Calculated properties

1. Fm-3m KF(100) on I-42d MgSiAs2(001): r²SCAN+rVV10 with HSE06 band edges barrier height for holes going from the film to the substrate -2.49 eV, barrier height for electrons going from the substrate to the film 4.15 eV
2. IrB (No. 187), magnesium interstitial: DFT-r2SCAN (remark: for that concentration alone, with the framework broken) binding energy of a single interstitial Mg atom -1.43 eV
3. Hf2Co3Cu4 (No. 69): DFT-r2SCAN D(EF) with spin-orbit interaction 0.53 per eV per atom, SOC-corrected cohesive energy 4.84 eV/atom
4. Sr2CaPN (No. 123): DFT-r2SCAN (remark: has imaginary modes) electronic part of the relative permittivity (εel) 7.53, refractive index (RI) 2.74, birefringence Δn 0.175, R (below Eg) 0.217, electronic polarizability 19.7 Å³ per formula unit, highest longitudinal-optic (LO) polar mode frequency 442 1/cm
5. YSb on AlGaSb2(001): DFT-r2SCAN interface energy 0.51 J/m^2
6. SrZn(SeO4)2 (No. 148): DFT-r2SCAN electronic part of the relative permittivity (εel) 3.18, ionic permittivity 8.53, refractive index (RI) 1.78, birefringence Δn 0.048, R (below Eg) 0.079, electronic polarizability 15.5 Å³ per formula unit
7. DyCoC (0 0 1) surface (No. 131), top layer a half-occupied layer of Dy, then CoC: DFT-r2SCAN surface energy 2.18 J/m^2
8. ZnCoGeO4 (P4122): r²SCAN+U and HSE06 low-frequency dielectric constant 10.1
9. AgCu2SnF8 (No. 12): DFT-r2SCAN μ_0M_s 0.069 T, spin polarization at the Fermi level -100 %
10. Ba3HfSn2O9 (P-3m1), holes: HSE06 + spin-orbit coupling thermoelectric power (TEP) at 300 K with doping of 1e+18 per cubic centimetre 733 μV/K, thermoelectric power (TEP) at 300 K with doping of 1e+19 per cubic centimetre 535 μV/K, thermoelectric power (TEP) at 300 K with doping of 1e+20 per cubic centimetre 338 μV/K, thermoelectric power (TEP) at 300 K with doping of 1e+21 per cubic centimetre 149 μV/K
11. Fm-3m GeTe(110) on R-3m CuInO2(01-12): r²SCAN+rVV10 with HSE06 band edges barrier height for holes going from the film to the substrate 1.40 eV, barrier height for electrons going from the substrate to the film -0.00636 eV
12. VGe2 (No. 180): optB88-vdW density of states within about 0.2 eV of the Fermi energy 0.628 states/eV per atom